LuSAt [Pmmn, orthorhombic] by HSE06 hybrid DFT => calculated energy band gap of an isolated layer 3.19 eV
Cu6WTi2 [P6/mmm, hexagonal] by SCAN+rVV10 => D(E) averaged from about 0.2 eV below to about 0.2 eV above EF 0.329 states/eV per atom
Zn2YBaGe2 [P-3m1, trigonal], at the lattice parameters of BaCaZn2Ge2 by rSCAN => D(E) averaged from about 0.2 eV below to about 0.2 eV above EF 0.594 states/eV per atom
TiZnAs2O6 [Cm, monoclinic] by r2SCAN meta-GGA (remark: signs depend on the cell's orientation) => piezoelectric coefficient d11 -5.0 pC/N, piezoelectric coefficient d12 9.0 pC/N, piezoelectric coefficient d13 6.4 pC/N, piezoelectric coefficient d15 -48.5 pC/N, piezoelectric coefficient d24 -67.0 pC/N, piezoelectric coefficient d26 38.8 pC/N